Task: estimate the r2SCAN+rVV10 result for potassium cadmium zinc bromide (KCdZnBr5) (space group C2/c).
Answer: K 3p orbital occupancy per atom 6.0, K 3p-band center vs. VBM (occupied states) -11.81 eV, Cd 4d orbital occupancy per atom 10, Cd 4d-band center vs. VBM (occupied states) -7.04 eV, Zn 3d orbital occupancy per atom 10 and Zn 3d-band center vs. VBM (occupied states) -5.34 eV

Task: estimate the DFT-r2SCAN result for the Li-Ca-Pd compound LiCa2Pd6 (space group Fm-3m).
Answer: shear modulus of elasticity 13 GPa and elastic modulus (E) 36 GPa

Task: estimate the DFT-r2SCAN result for the Mn-Ni-Rh compound MnNi2Rh (space group P4/mmm).
Answer: zz component of the Mn electric-field-gradient tensor in its principal axis system 0.23 ×10²¹ V/m², Mn quadrupolar asymmetry parameter ηQ 0.00, absolute value of eQV_zz/h at the manganese nucleus 1.82 MHz, position of the highest-frequency peak in the manganese NQR spectrum 0.547 MHz, zz component of the Ni electric-field-gradient tensor in its principal axis system 1.01 ×10²¹ V/m² and Ni quadrupolar asymmetry parameter ηQ 0.16

Task: estimate the DFT-r2SCAN result for La8Fe4Ti4SiAs3N12 (space group P4mm).
Answer: shear modulus of elasticity 66 GPa and elastic modulus (E) 166 GPa

Q: What does DFT-r2SCAN give for the Pd-Bi compound Pd3Bi (space group Pmmn)?
A: The compression modulus is 137 GPa.

Q: What does DFT-r2SCAN give for the Ti-Ni-Zn compound Ti4NiZn (space group P4/mmm)?
A: The mean Bader effective charge QB of Ni is -1.46 e and the mean Bader effective charge QB of Zn is -1.09 e.

Q: What does r2SCAN+U shifted to the HSE06 gap give for SrV6O11 (space group Cc)?
A: The b-axis refractive index at 589 nm is 2.39, the principal index of refraction at λ = 589 nm with vibration direction 25° from c is 2.63 and the RI at 589 nm (vibration direction 25° from a) is 3.31.

Q: What does PET-OMat-S (machine-learned potential) give for the Ba-Zn-Ga compound BaZnGa (space group P6_3/mmc)?
A: The ΔHf is -0.32 eV atom⁻¹.

Q: What does rMS-RPBEl give for YRu2GeSi (space group I4mm) (+2% biaxial strain in the (001) plane) (remark: doubtful: the average over energy may be far from the value at the Fermi level itself, and can even change the other way)?
A: The D(E) averaged from about 0.2 eV below to about 0.2 eV above EF is 0.465 states/eV per atom.

Q: What does DFT-r2SCAN give for the Sc-Pd-Pt-Au compound Sc4Pd2PtAu (space group R-3m)?
A: The resistivity × MFP, worst axis is 11.7 ×10⁻¹⁶ Ω m².

Q: What does r2SCAN+rVV10 give for SrAg2GeTe4 (space group I222)?
A: The solar absorptance αs (opaque) is 68 %, the visible transmittance T_vis at a film thickness of 10 nm is 40 %, the spectral width of the hyperbolic regime is 0.00 eV and the average interband ε₂ between 800 and 2500 nm is 1.7.

Task: estimate the DFT-r2SCAN result for the Cr-Pd-Au compound CrPd6Au5 (space group Immm).
Answer: shortest Pd–Au bond length 2.76 Å and shortest Cr–Pd bond length 2.78 Å

Q: What does DFT-r2SCAN give for the Ti-Cr-Pt compound Ti2CrPt (space group P4/mmm)?
A: The Ti 3d orbital occupancy per atom is 2.8, the centre of gravity of the occupied Ti 3d states with respect to the Fermi energy is -2.09 eV, the Cr 3d orbital occupancy per atom is 5.3, the centre of gravity of the occupied Cr 3d states with respect to the Fermi energy is -1.57 eV, the Pt 5d orbital occupancy per atom is 8.9 and the centre of gravity of the occupied Pt 5d states with respect to the Fermi energy is -4.37 eV.

Q: What does DFT-r2SCAN give for zircon-type scandium arsenate (space group I4_1/amd)?
A: The zz component of the Sc electric-field-gradient tensor in its principal axis system is 1.77 ×10²¹ V/m², the Sc quadrupolar asymmetry parameter ηQ is 0.00, the absolute value of eQV_zz/h at the scandium nucleus is 9.41 MHz, the position of the highest-frequency peak in the scandium NQR spectrum is 2.02 MHz, the zz component of the As electric-field-gradient tensor in its principal axis system is -3.69 ×10²¹ V/m² and the As quadrupolar asymmetry parameter ηQ is 0.00.

Q: What does DFT-r2SCAN give for titanium manganese germanide (TiMnGe) (space group Pnma)?
A: The mean Bader effective charge QB of Ti is 1.29 e, the mean Bader effective charge QB of Mn is 0.17 e and the mean Bader effective charge QB of Ge is -1.47 e.

Q: What does DFT-r2SCAN give for D019 WIr3?
A: The room-temperature resistivity is 18.0 uOhm cm.

Q: What does rigid-ion Morse (force field) give for titanium orthosilicate (space group C222_1)?
A: The lowest ω_opt(Γ) (< 0 if imaginary) is 30.82 1/cm.

Task: estimate the DFT-r2SCAN result for the Sr-Rh-Ir-Ga compound Sr2RhIr3Ga4 (space group P-4m2).
Answer: mean Bader effective charge QB of Sr 1.41 e, mean Bader effective charge QB of Rh -0.69 e, mean Bader effective charge QB of Ir -1.30 e and mean Bader effective charge QB of Ga 0.44 e

Q: What does DFT-HSE06 give for a Ba-for-Hf substitution paired with a vacancy on the O sublattice in baddeleyite-type hafnium oxide (remark: the host may rearrange around Ba_Hf(0))?
A: The E_bind (neutral pair from neutral constituents, energy cost of separating the pair) is 7.45 eV.

Task: estimate the DFT-HSE06 result for sodium calcium mercury fluoride (Na2CaHgF8) (space group P2/m).
Answer: maximum magnitude of the atomic-sphere moment μ(Hg) 0.52 μB and maximum magnitude of the atomic-sphere moment μ(F) 0.25 μB

Task: estimate the DFT-r2SCAN result for the Sr-Pt-Cu compound Sr2Pt5Cu5 (space group Pmmm).
Answer: shear modulus of elasticity 63.0 GPa, elastic modulus (E) 164 GPa, Poisson ratio (ν) 0.30, calculated density 11.9 g/cm^3, inverse volume compressibility 138 GPa and universal elastic anisotropy (AU) 0.05

Task: estimate the DFT-r2SCAN result for a dilute Ga solute in V2AlC MAX phase (space group P63/mmc) (remark: it replaces Al; with a chemical potential of -0.67 eV for the replaced atom).
Answer: impurity solution energy relative to its pure element -0.63 eV

Task: estimate the DFT-r2SCAN result for indium gallium oxide (In7GaO12) (space group C2/c).
Answer: root-mean-square displacement of In along one axis at 298 K 0.064 Å, root-mean-square displacement of Ga along one axis at 298 K 0.067 Å and root-mean-square displacement of O along one axis at 298 K 0.073 Å

Q: What does DFT-r2SCAN give for protactinium plutonium vanadium oxide (PaPuV2O8) (space group P1)?
A: The volume is 11.7 A^3/atom.

Q: What does DFT-PBEsol give for MoIr3 (space group P63/mmc) (+0.75% biaxial strain in the (0001) plane) (remark: without LO-TO splitting)?
A: The highest-frequency Γ mode without LO–TO splitting is 224 1/cm.

Q: What does DFT-HSE06 give for Rb3K(SeO3)2 (space group P-3m1)?
A: The calculated band-gap energy is 5.65 eV.

Task: estimate the r2SCAN+rVV10 result for amorphous Si33H28N28C11 at 2.725 g/cm³ (remark: a learned potential made the glass).
Answer: p 6.0 GPa

Q: What does r2SCAN+rVV10 with HSE06 band edges give for a vacancy on the In sublattice in chalcopyrite InAlAs2 (in the growth that favours it most) (remark: further charges may be stable)?
A: The formation energy for EF in the middle of the band gap is 2.94 eV.

Q: What does r2SCAN+rVV10 give for La2AsS (space group P4/mmm)?
A: The DOS at the Fermi level is 0.37 per eV per atom.

Task: estimate the DFT-r2SCAN result for Ru/Sr site exchange in strontium ruthenium oxide (Sr4RuO6) (space group R-3c) (charge: 0).
Answer: E_f (close antisite pair) 3.02 eV

Q: What does DFT-r2SCAN give for Hg3Zn4Te7 (space group R3m) (-3% biaxial strain in the (0001) plane)?
A: The total energy per atom referenced to zero strain is 15.77 meV per atom and the ⟨σ∥⟩ (tension positive) is -2.724 GPa.

Task: estimate the r2SCAN with HSE06 band edges result for Dy vacancy in Dy2O3 (space group Ia-3) (site 8a at 0 0 0).
Answer: luminescence band width at 300 K for capture of an electron by the defect with charge -2 0.64 eV